Computed values

Within r2SCAN, MgZr4O9 in C2/m is found to have a C46 of -7.9 GPa.

Within PBEsol+D3(BJ), NaAuP2 in Cm is found to have a computed energy gap of 0.0 eV.

ZrGa3 in I4/mmm was studied in r2SCAN, where its G-modulus equals 82 GPa and its E equals 198 GPa.

The (11-20) surface of CrGa in R-3m (ending in 2 Ga over 2 Cr) was studied in r2SCAN, where its shift of the outer Ga atoms toward the vacuum, relative to the slab midplane equals 0.08 angstrom.

Within r2SCAN+rVV10, MgRu2O8 in P1 is found to have a bulk modulus K of 15 GPa.

SrZn2AlGe (011) in Imm2 (outermost layer Zn, subsurface Zn and Ge and, on the other side, outermost layer Sr, subsurface Al) was studied in r2SCAN, where its mean surface energy γ equals 0.97 J/m² and its mean tensile surface stress averaged over in-plane directions equals 0.6 N/m.

Within r2SCAN+rVV10, a small hole polaron in PbC12N4H10Br2 in P-1 is found to have a polaron binding energy of 0.34 eV, an energy level above the valence band maximum of 1.25 eV, a lattice deformation energy of 0.91 eV and a hopping barrier of 0.30 eV.

Within r2SCAN, SrPd2Ga3 in Cmcm is found to have an imaginary part of the dielectric constant due to interband transitions at 0.5 eV of 69, an imaginary part of the dielectric constant due to interband transitions at 0.75 eV of 44, an imaginary part of the dielectric constant due to interband transitions at 1 eV of 20, an imaginary part of the dielectric constant due to interband transitions at 1.25 eV of 15, an imaginary part of the dielectric constant due to interband transitions at 1.5 eV of 16 and an imaginary part of the dielectric constant due to interband transitions at 2 eV of 19.

Gd2S3-type Sc2O3 in Pnma was studied in r2SCAN, where its percentage change in lattice constant a for a volume change of 1% equals 0.17, its percent change in lattice parameter b per 1% change in volume equals 0.23 and its percent c-axis strain at 1% volumetric strain equals 0.60.

Within r2SCAN+rVV10, SrTa4S8 in P-1 (remark: metallic, and in good metals electrons carry most of the heat) is found to have a Pugh's ratio B/G of 1.63, a longitudinal wave velocity of 4.16 km s⁻¹, a shear wave velocity of 2.42 km s⁻¹, a mean sound speed of 2.68 km s⁻¹, a Debye temperature T_D of 294 K and a minimum phonon thermal conductivity of 0.68 W/(m K).

RbTl2Np3O12 in R-3m was studied in r2SCAN, where its formation energy equals -2.3 eV atom⁻¹.

FeAl(BO3)2 in R-3 (start: r²SCAN) was studied in spin-polarised G0W0@r2SCAN (with r2SCAN+U's spin-orbit coupling added), where its QP gap E_g (G0W0/r2SCAN, with spin-orbit interaction) equals 4.06 eV, its conduction band edge spin splitting (r2SCAN+G0W0 with SOC) equals 0.00 eV and its E(lowest empty d) − E_CBM (G₀W₀/r²SCAN + SOC) equals 0.00 eV.

Sc4HfN4 in R-3m was studied in r2SCAN, where its superconducting gap Δ equals 0.061 meV, its London penetration depth λ_L equals 63 nm, its coherence length equals 1100 nm, its renormalized Sommerfeld coefficient γ_0(1 + λ_ep) equals 11 mJ/(K² mol of formula units), its sum of the spin-up and spin-down DOS at the Fermi energy equals 0.37 per eV per atom and its Drude plasma energy equals 3.7 eV.

Within r2SCAN, La2IrAu in P21/m is found to have a mean Bader atomic volume of lanthanum of 22.5 Å3, a mean Bader atomic volume of iridium of 29.5 Å3 and a mean Bader atomic volume of gold of 29.8 Å3.

R-3m Ba2NF(01-12) on P2/c GdTaO4(010), fit 2 was studied in r2SCAN+rVV10 with HSE06 band edges (remark: 4f levels left out), where its ΔE_v (Ba2NF relative to GdTaO4) equals 4.58 eV and its ΔE_c (Ba2NF relative to GdTaO4) equals 0.820 eV.

Within r2SCAN+rVV10, RbK2UTe4 in P2/m is found to have a computed energy gap of 0.3 eV.